{"formula": "Cu₆SbSn", "sg": "#187", "xc": "DFT-r2SCAN", "cell volume (Z = 1) [Å³]": 114.2, "volume per atom [Å³]": 14.27}
{"formula": "Pd3Te", "sg": "I-4", "xc": "DFT-r2SCAN", "cell volume V (Z = 8) [Å³]": 556.8}
{"formula": "Se", "sg": "C2", "xc": "PET-OMAD-S (machine-learned potential)", "cell volume [Å³]": 143.8, "number of atoms in the cell": 6}
{"formula": "ScInO₃", "sg": "#62", "xc": "DFT-r2SCAN", "cell volume [Å³]": 238.9, "number of formula units Z": 4, "volume per atom [Å³]": 11.95}
{"formula": "Hf4AgAu", "sg": "P4/mmm", "xc": "DFT-r2SCAN", "unit-cell volume [Å³]": 122.3, "number of atoms in the cell": 6, "volume per atom [Å³]": 20.38}
{"formula": "In₄NAs₂Sb", "sg": "#115", "xc": "DFT-PBEsol", "conventional cell volume (Z = 1) [Å³]": 206.3, "volume per atom [Å³]": 25.78}
{"formula": "Ta2B", "sg": "I4/mcm", "xc": "DFT-PBEsol", "cell volume [Å³]": 160.6, "number of formula units Z": 4, "volume per atom [Å³]": 13.39}
{"formula": "Na₂SrO₂", "sg": "#164", "xc": "DFT (LDA)", "unit cell volume (Z = 1) [Å³]": 71.78, "volume per atom [Å³]": 14.36}
{"formula": "post-perovskite MgGeO3", "sg": "Cmcm", "xc": "optB88-vdW", "volume of the unit cell (20 atoms) [Å³]": 192.2}
{"formula": "Hf₂Ir₂CoNiAl₂", "sg": "#115", "xc": "MACE-MPA-0 (machine-learned potential)", "unit-cell volume (8 atoms) [Å³]": 120.1}
{"formula": "LiAlC", "sg": "P63mc", "xc": "DFT-r2SCAN", "conventional cell volume [Å³]": 58.86, "number of atoms in the cell": 6, "volume per atom [Å³]": 9.810}
{"formula": "SnIr2Se2S", "sg": "Pm", "xc": "r2SCAN+rVV10", "unit cell volume [Å³]": 114.1, "number of formula units Z": 1, "volume per atom [Å³]": 19.01}
{"formula": "germania (GeO₂)", "sg": "#96", "xc": "DFT-PBEsol", "cell volume V (12 atoms) [Å³]": 178.3}
{"formula": "Al₄CN₂O", "sg": "#121", "xc": "MACE-MPA-0 (machine-learned potential)", "unit-cell volume [Å³]": 176.9, "number of atoms in the cell": 16}
{"formula": "Mg₃Ag₇Zn₂", "sg": "#139", "xc": "DFT-r2SCAN", "unit-cell volume (Z = 2) [Å³]": 406.6}
{"formula": "Mg₂LuCo₉", "sg": "#194", "xc": "DFT-PBE", "unit cell volume [Å³]": 319.9, "number of formula units Z": 2}
{"formula": "MgCd₃Te₂S₂", "sg": "#42", "xc": "DFT-HSE06", "volume of the unit cell [Å³]": 943.7, "number of formula units Z": 4, "volume per atom [Å³]": 29.49}
{"formula": "ordered Al₀.₅In₀.₅O", "sg": "#107", "xc": "B3PW91", "unit cell volume (8 atoms) [Å³]": 120.5, "volume per atom [Å³]": 15.06}
{"formula": "ScMo₂Si₂", "sg": "#127", "xc": "r2SCAN+SOC", "cell volume (10 atoms) [Å³]": 152.5}
{"formula": "Ni₂ZnIn", "sg": "#225", "xc": "DFT-PBEsol", "cell volume V [Å³]": 211.5, "number of atoms in the cell": 16}
{"formula": "Re₃Os", "sg": "#223", "xc": "DFT-r2SCAN", "volume of the conventional unit cell (8 atoms) [Å³]": 117.9}
{"formula": "CSi2Ge2", "sg": "Cm", "xc": "GFN1-xTB (tight binding)", "cell volume V (20 atoms) [Å³]": 361.3, "volume per atom [Å³]": 18.07}
{"formula": "CuNiPt₂", "sg": "#2", "xc": "DFT-r2SCAN", "remark": "doubtful", "cell volume V (8 atoms) [Å³]": 106.6}
{"formula": "cesium metagermanate (Cs₂GeO₃)", "sg": "#63", "xc": "r2SCAN+U", "unit cell volume [Å³]": 536.2, "number of formula units Z": 4, "volume per atom [Å³]": 22.34}
{"formula": "Ca3La2Y2", "sg": "Cmmm", "xc": "DFT-r2SCAN", "cell volume V (Z = 2) [Å³]": 542.8}
{"formula": "PdPtSn₈", "sg": "#21", "xc": "LAK", "unit cell volume (Z = 2) [Å³]": 522.3}
{"formula": "ordered Si₀.₅Ge₀.₅", "sg": "#164", "xc": "Tersoff (force field)", "conventional cell volume [Å³]": 85.08, "number of atoms in the cell": 4, "volume per atom [Å³]": 21.27}
{"formula": "Li₂MnFeAs₂O₈", "sg": "#26", "xc": "CHGNet 0.3.0 (machine-learned potential)", "remark": "not the ground state", "unit cell volume [Å³]": 333.9, "number of atoms in the cell": 28}
{"formula": "RuRh₃Be₁₆Al₄", "sg": "#156", "xc": "DFT-r2SCAN", "cell volume (24 atoms) [Å³]": 226.8, "volume per atom [Å³]": 9.450}
{"formula": "CuBS₂", "sg": "#21", "xc": "r2SCANh", "cell volume V (24 atoms) [Å³]": 337.7}
{"formula": "SrAuZn₂Ga", "sg": "#44", "xc": "DFT-HSE06", "unit-cell volume [Å³]": 213.5, "number of atoms in the cell": 10}
{"formula": "Ca₂CuH₅", "sg": "#107", "xc": "DFT-r2SCAN", "volume of the unit cell (Z = 2) [Å³]": 169.6}